DFT results

Formula & Symmetry & System & Functional & LDA energy relative to the mixture of competing phases [meV atom⁻¹] \\
\hline
Al13O20 & C2/m, No. 12 & compare: mixture & LDA against the same mixture relaxed again & 79 \\